{"compound": "potassium manganese iron oxide (KMnFe₄O₈)", "space_group": "C2/m", "method": "r2SCAN+U", "unit cell volume (Z = 2) [Å³]": 344.7}
{"compound": "sodium manganese oxide (NaMn₇O₁₂)", "space_group": "Im-3", "method": "r2SCAN", "unit cell volume (40 atoms) [Å³]": 388.0, "volume per atom [Å³]": 9.700}
{"compound": "zirconium selenide (Zr₂Se₃)", "space_group": "C2/m", "method": "r2SCAN", "unit cell volume (Z = 4) [Å³]": 465.0}
{"compound": "Pt-Ag compound PtAg₃", "space_group": "P-6m2", "method": "r2SCAN", "unit cell volume [Å³]": 66.28, "number of formula units Z": 1, "volume per atom [Å³]": 16.57}